Simulation summary

zinc telluride (ZnTe), complex of a Zn vacancy and a Zn vacancy (V_Zn–V_Zn) by HSE06 hybrid DFT (remark: v_Zn–v_Zn can rearrange into a lower defect) => E_bind ((V_Zn-V_Zn)′′ from V_Zn′ + V_Zn′, positive = bound) 0.50 eV, E_bind ((V_Zn-V_Zn)′′′ from V_Zn′′ + V_Zn′, positive = bound) -0.18 eV, E_bind ((V_Zn-V_Zn)′′′′ from V_Zn′′ + V_Zn′′, positive = bound) -1.45 eV